Computed values

According to r2SCAN meta-GGA, Al3 Cr1 Ge2 La3 (P-62m) has a 3p orbital population per Al atom (occupied states) of 2.0, an occupied Al 3p band centre relative to EF of -2.69 eV, a 4s orbital population per Ge atom (occupied states) of 1.3, an occupied Ge 4s band centre relative to EF of -8.43 eV, a 4p orbital population per Ge atom (occupied states) of 2.9 and an occupied Ge 4p band centre relative to EF of -2.27 eV.

At the r2SCAN meta-GGA level, La4CoPd3 (Pmm2) (remark: metallic, and in good metals electrons carry most of the heat) shows a B/G of 3.39, a vl of 3.34 km/s, a transverse acoustic velocity of 1.53 km/s, an average sound speed v_avg of 1.73 km/s, a Debye characteristic temperature of 176 K and a lower limit of lattice thermal conductivity of 0.42 W m-1 K-1.

According to r2SCAN meta-GGA, Al2 Hf3 In1 Ni1 Rh2 (Amm2) has a spectral reflectance R(λ) at 450 nm of 53 %, a spectral reflectance R(λ) at 550 nm of 52 %, a spectral reflectance R(λ) at 633 nm of 51 % and a spectral reflectance R(λ) at 650 nm of 52 %.

According to MACE-MPA-0 (machine-learned potential), Al3 As1 In1 Sb3 (P3m1) (remark: without LO-TO splitting) has a maximum zone-center phonon frequency (no LO-TO splitting) of 311 1/cm.